Calculated properties

Ca4Se3S (space group #13)
functional: r²SCAN+rVV10
formation energy: -2.37 eV atom⁻¹

MgMo2O2(PO4)2 (space group #2)
functional: r²SCAN+U
AFM ordering temperature (T_N): 63 K
magnetic ordering temperature in the mean-field approximation: 140 K
θ_CW: 54 K
energy span of the magnon dispersion: 101 meV
maximum magnon velocity: 6.0 km s⁻¹
minimum spin-wave velocity: 1.8 km s⁻¹

monoclinic zirconium(IV) molybdate (space group #15)
functional: r2SCAN
distance to the convex hull: 0.0 meV atom⁻¹
E_coh: 6.14 eV atom⁻¹
crystallographic density D_x: 4.75 g/cm³
experiment: density 4.771 g/cm³ (monoclinic, powder, X-ray density, X-ray diffraction)

Cs2AgSb (space group #63)
functional: LAK
theoretical band gap: 1.43 eV